Calculated properties

With r2SCAN+U, we obtain for CsNaNpBr5 (C2/c) a minimum Na–Br interatomic distance of 2.82 Å, a minimum Np–Br interatomic distance of 2.90 Å and a minimum Cs–Br interatomic distance of 3.62 Å.
Calculations on tetragonal SnInMg14 (#123) with DFT-r2SCAN yield a reflectance (λ = 450 nm) of 85 %, a reflectance (λ = 550 nm) of 85 %, a reflectance (λ = 633 nm) of 85 % and a reflectance (λ = 650 nm) of 85 %.
Calculations on monoclinic NbTaCaO6 (#8) with MACE-MPA-0 (machine-learned potential) yield a lowest zone-center optical phonon frequency (negative if imaginary) of 111.8 cm-1.
Calculations on monoclinic Na4O6 (#9) with DFT-r2SCAN yield a formation energy per atom of -0.99 eV per atom.